Calculated properties

Calculations on WZrTa2Ge2 [I4mm] with PET-MAD-S 1.6 (machine-learned potential) yield a lowest optical phonon at the zone centre (negative if imaginary) of 75.57 cm⁻¹.
Calculations on Ba2C6MgN6O6 [R-3] with HSE06 yield a lowest optical phonon at the zone centre (negative if imaginary) of 79.94 cm⁻¹.